r²SCAN+U gives MnCsF<sub>4</sub>(001) (P4/n) (terminated by half a plane of Cs over Cs) a filled surface states above valence top of 0.10 eV and a tensile surface stress averaged over directions of -0.8 N/m. DFT-r2SCAN gives Ba<sub>3</sub>Si<sub>6</sub>O<sub>12</sub>N<sub>2</sub>(11-21) (P-3) (terminated by N over SiO) a filled surface states above valence top of 0.62 eV, an empty surface states below conduction bottom of 0.40 eV and a tensile surface stress averaged over directions of 1.6 N/m. DFT-r2SCAN predicts that the (010) facet of cesium fluorosulfate (CsSO<sub>3</sub>F) (P2<sub>1</sub>/c) (terminated by OF over Cs) has a filled surface states above valence top of 0.26 eV and a tensile surface stress averaged over directions of 0.3 N/m. r²SCAN+U gives a sarcopside-type nickel(II) phosphate(100) slab (O-terminated, with NiPO2 beneath) a filled surface states above valence top of 0.14 eV, an empty surface states below conduction bottom of 0.42 eV and a tensile surface stress averaged over directions of 0.9 N/m. DFT-r2SCAN predicts that RuInBa<sub>2</sub>O<sub>6</sub>(0001) (P-3m1) (terminated by half a plane of In over 3 O) has a filled surface states above valence top of 0.11 eV, an empty surface states below conduction bottom of 0.82 eV and a tensile surface stress averaged over directions of -0.1 N/m. r²SCAN+rVV10 predicts that Bi<sub>2</sub>PdCs<sub>2</sub>(010) (Cmcm) (terminated by Cs over Cs and 2 Bi) has a filled surface states above valence top of 0.12 eV and a tensile surface stress averaged over directions of 0.3 N/m. r²SCAN+U predicts that CoV<sub>2</sub>O<sub>10</sub>P<sub>2</sub>(001) (P2<sub>1</sub>/c) (terminated by O (out of O<sub>2</sub>P) over O, V, O, OP (out of O<sub>2</sub>P) and O) has a filled surface states above valence top of 0.88 eV and a tensile surface stress averaged over directions of 1.1 N/m. DFT-r2SCAN gives the (100) surface of Ti3Sn7O20 (Cmmm) (ending in 5 O over Ti3Sn7O10) a filled surface states above valence top of 0.39 eV, an empty surface states below conduction bottom of 0.49 eV and a tensile surface stress averaged over directions of 0.8 N/m. DFT-r2SCAN gives the (101) surface of TaVO5 (Pnma) (ending in O over 2 O and V) a filled surface states above valence top of 2.11 eV and a tensile surface stress averaged over directions of 0.7 N/m. r²SCAN+rVV10 gives the (10-1) surface of C3H4KN7O (P21) (ending in half a plane of H over CN2) a filled surface states above valence top of 0.27 eV and a tensile surface stress averaged over directions of 0.0 N/m. DFT-r2SCAN gives V<sub>2</sub>HfBaO<sub>8</sub>(10-12) (P-3m1) (terminated by O over O) a filled surface states above valence top of 0.48 eV, an empty surface states below conduction bottom of 0.13 eV and a tensile surface stress averaged over directions of 1.0 N/m.